InN2SiTi4 in P-6m2 was studied in PBEsol+DMFT, where its electronic specific heat coefficient equals 13.088 mJ/(mol K²).
Within DFT-r2SCAN, F6NbRb in R-3 is found to have a Cv (T = 50 K) of 64.8 J/(mol K), a Cv (T = 100 K) of 106.4 J/(mol K), a Cv (T = 200 K) of 147.2 J/(mol K), a Cv (T = 298 K) of 168.0 J/(mol K), a Cv (T = 600 K) of 189.6 J/(mol K) and a Cv (T = 1000 K) of 196.0 J/(mol K).
Ba2SrB2S6 in C2/m was studied in r²SCAN+rVV10, where its vibrational entropy at 50 K equals 51 J/(mol K), its vibrational entropy at 100 K equals 133 J/(mol K), its vibrational entropy at 200 K equals 257 J/(mol K), its vibrational entropy at 298 K equals 344 J/(mol K), its vibrational entropy at 600 K equals 517 J/(mol K) and its vibrational entropy at 1000 K equals 652 J/(mol K).
half-Heusler GeNiTi in F-43m was studied in DFT-PBEsol, where its average linear thermal expansion coefficient at 300 K equals 7.988 ×10⁻⁶ K⁻¹, its average Grüneisen parameter at 300 K equals 1.498, its heat capacity at constant pressure (300 K) equals 68.31 J/(mol K) and its S_298.15 equals 76.20 J/(mol K).